Calculated properties

Compound; Symmetry; Functional; Remark; Result
K3Ac3US8; R-3m; r2SCAN+rVV10; -; "energy above hull (E_hull) 54 meV/atom; cohesive energy per atom 5.09 eV/atom; density ρ 4.50 g/cm3; formation enthalpy with spin-orbit coupling -2.092 eV/atom"
C11H15NO4; P2_1; r2SCAN+rVV10; -; "energy above hull (E_hull) 163 meV/atom; cohesive energy per atom 4.73 eV/atom; density ρ 1.41 g/cm3"
KYP2O6; C2/c; r2SCAN meta-GGA; -; "energy above hull (E_hull) 103 meV/atom; cohesive energy per atom 5.64 eV/atom; density ρ 2.78 g/cm3"
CuFeF6; Fm-3m; r2SCAN+U; -; "energy above hull (E_hull) 21 meV/atom; density ρ 3.57 g/cm3"
neodymium iron borate; R32; r2SCAN+U; 4f levels left out; "energy above hull (E_hull) 15 meV/atom; density ρ 4.45 g/cm3; total mag. moment w/o 4f contribution 0.00 μB per formula unit"
Ce4PuO10; I4/mmm; r2SCAN+U; -; "energy above hull (E_hull) 1 meV/atom; density ρ 7.99 g/cm3"
BaAc2NpN5; Immm; r2SCAN meta-GGA; -; "energy above hull (E_hull) 69 meV/atom; cohesive energy per atom 5.39 eV/atom; density ρ 8.94 g/cm3; formation enthalpy with spin-orbit coupling -1.278 eV/atom"
Cu2HfTe3; P21/m; r2SCAN+rVV10; -; "energy above hull (E_hull) 19 meV/atom; cohesive energy per atom 4.27 eV/atom; density ρ 7.42 g/cm3; formation enthalpy with spin-orbit coupling -0.521 eV/atom"
KIn2TiCl6; P-1; r2SCAN+U+rVV10; -; "energy above hull (E_hull) 14 meV/atom; density ρ 3.09 g/cm3"
Cs3RbRh2O6; C2/m; r2SCAN+rVV10; -; "energy above hull (E_hull) 88 meV/atom; cohesive energy per atom 3.87 eV/atom; density ρ 4.56 g/cm3"
Na4HgBr4; I4/m; r2SCAN+rVV10; -; "energy above hull (E_hull) 109 meV/atom; cohesive energy per atom 2.74 eV/atom; density ρ 3.76 g/cm3; formation enthalpy with spin-orbit coupling -1.478 eV/atom"
Li3LaAs2; P-3m1; r2SCAN meta-GGA; -; "energy above hull (E_hull) 0.0 meV/atom; cohesive energy per atom 3.58 eV/atom; density ρ 4.45 g/cm3"
LaZnInSe3; Pnma; r2SCAN+rVV10; -; "energy above hull (E_hull) 84 meV/atom; cohesive energy per atom 4.06 eV/atom; density ρ 5.82 g/cm3"
Cd2ScSbO6; R3; r2SCAN meta-GGA; -; "energy above hull (E_hull) 0.0 meV/atom; cohesive energy per atom 4.65 eV/atom; density ρ 6.64 g/cm3; formation enthalpy with spin-orbit coupling -2.072 eV/atom"
HgPSeS2; P-1; r2SCAN+rVV10; -; "energy above hull (E_hull) 0.0 meV/atom; cohesive energy per atom 2.89 eV/atom; density ρ 5.11 g/cm3; formation enthalpy with spin-orbit coupling -0.259 eV/atom"
KBiMgI6; P312; r2SCAN+rVV10; -; "energy above hull (E_hull) 29 meV/atom; cohesive energy per atom 2.54 eV/atom; density ρ 4.50 g/cm3; formation enthalpy with spin-orbit coupling -0.941 eV/atom"
Ce3UN6; R-3; r2SCAN meta-GGA; -; "energy above hull (E_hull) 0.0 meV/atom; cohesive energy per atom 6.22 eV/atom; density ρ 7.67 g/cm3; formation enthalpy with spin-orbit coupling -1.641 eV/atom"
FrSbS2; C2/c; r2SCAN+rVV10; -; "energy above hull (E_hull) 31 meV/atom; density ρ 4.58 g/cm3; formation enthalpy with spin-orbit coupling -0.826 eV/atom"
C12H14O4S; P2_1; r2SCAN+rVV10; -; "energy above hull (E_hull) 191 meV/atom; cohesive energy per atom 4.79 eV/atom; density ρ 1.47 g/cm3"
CaCeN2; I4_1/amd; r2SCAN meta-GGA; -; "energy above hull (E_hull) 0.0 meV/atom; cohesive energy per atom 5.43 eV/atom; density ρ 5.53 g/cm3"
Pb(OH)At; Pnma; r2SCAN meta-GGA; -; "energy above hull (E_hull) 0.0 meV/atom; density ρ 7.75 g/cm3; formation enthalpy with spin-orbit coupling -0.859 eV/atom"
Cs2CuMnS4; Fddd; r2SCAN+rVV10; -; "energy above hull (E_hull) 25 meV/atom; cohesive energy per atom 3.67 eV/atom; density ρ 3.80 g/cm3"
Ba2VI6; P21/c; r2SCAN+U+rVV10; -; "energy above hull (E_hull) 7 meV/atom; density ρ 5.10 g/cm3; formation enthalpy with spin-orbit coupling -1.630 eV/atom"
C3H9Br3P2; P2_1/c; r2SCAN+rVV10; -; "energy above hull (E_hull) 8 meV/atom; cohesive energy per atom 3.57 eV/atom; density ρ 2.50 g/cm3"
V2O3F2; P-1; r2SCAN+U; -; "energy above hull (E_hull) 45 meV/atom; density ρ 4.16 g/cm3"
Cu3(P2O7)2; P-1; r2SCAN meta-GGA; -; "energy above hull (E_hull) 53 meV/atom; cohesive energy per atom 4.84 eV/atom; density ρ 3.70 g/cm3"
YCrF7; P21/c; r2SCAN+U; -; "energy above hull (E_hull) 0.0 meV/atom; density ρ 3.80 g/cm3"
Mg2ScTaN4; P2/m; r2SCAN meta-GGA; -; "energy above hull (E_hull) 24 meV/atom; cohesive energy per atom 5.83 eV/atom; density ρ 6.43 g/cm3; formation enthalpy with spin-orbit coupling -1.511 eV/atom"
Ca2Cu(Te2O4F2)(TeO3)2; P-1; r2SCAN+U; -; "energy above hull (E_hull) 44 meV/atom; density ρ 4.53 g/cm3; formation enthalpy with spin-orbit coupling -1.854 eV/atom"
Yb2CuGe4O12; P-1; r2SCAN+U; -; "energy above hull (E_hull) 41 meV/atom; density ρ 6.01 g/cm3; formation enthalpy with spin-orbit coupling -2.265 eV/atom"
NaLa(NH2)4; Cc; r2SCAN meta-GGA; -; "energy above hull (E_hull) 0.0 meV/atom; cohesive energy per atom 3.63 eV/atom; density ρ 2.55 g/cm3"
Tl3BBr6; Cmc2_1; r2SCAN+rVV10; -; "energy above hull (E_hull) 58 meV/atom; cohesive energy per atom 2.97 eV/atom; density ρ 5.42 g/cm3; formation enthalpy with spin-orbit coupling -0.699 eV/atom"